r2SCAN run on Co8 Hf3 Nb1 (#160) finished: enthalpy of formation = -0.20 eV per atom
r2SCAN run on Ag1 Pt1 Sb1 (#216) finished: enthalpy of formation = -0.20 eV per atom
PBEsol run on Al5 C3 N1 (#186) finished: enthalpy of formation = -0.36 eV per atom
AM05 run on Pt2 Sc3 Sn3 (#189) finished: enthalpy of formation = -0.93 eV per atom
r2SCAN run on ScMg1−xAlx (x = 0.767) (#221), random solid solution finished: enthalpy of formation = -0.39 eV per atom
r2SCAN run on Ag1 Ge4 La2 Ni3 (#115) finished: enthalpy of formation = -0.63 eV per atom
r2SCAN run on Zn7O6S (P21) finished: enthalpy of formation = -1.51 eV per atom
r2SCAN+rVV10 run on SnCF8 (Pc) finished: enthalpy of formation = -2.32 eV per atom
r2SCAN run on Al15 Au3 Cu2 Y5 (#107) finished: enthalpy of formation = -0.58 eV per atom
r2SCAN run on F7 Li3 Pb1 (#8) finished: enthalpy of formation = -2.66 eV per atom
r2SCAN+D3(BJ) run on As2 In5 N2 Sb1 (#160) (remark: doubtful: it includes the strain energy of another functional's geometry) finished: enthalpy of formation = 0.03 eV per atom
r2SCAN run on Br3 Cl1 Cs1 Cu2 Tl1 (#1) finished: enthalpy of formation = -1.04 eV per atom